First-principles data

Calculations on Hg-1223 (Hg-1223) with DFT-HSE06 yield a calculated least direct gap of 2.23 eV and a calculated band gap with spin-orbit coupling of 1.37 eV.

With r2SCAN+rVV10, we obtain for TiSnS3 (space group P21/m) a bulk modulus of 37 GPa.

With r2SCAN+D3(BJ), we obtain for C6H14Cl4CoSb2 (space group P2_1/c, monoclinic) a mean distance from the Sb site to its first shell of neighbours of 1.669 Å.

Calculations on a substitutional F impurity at the O site (FO) in ordered AgIn0.5Al0.5O2 (space group P-3m1, trigonal) (2d (1/3, 2/3, z) with z = 0.09) with DFT-HSE06 yield a transition level above valence band (+1/0) of 1.99 eV and a transition level below conduction band (+1/0) of 0.06 eV.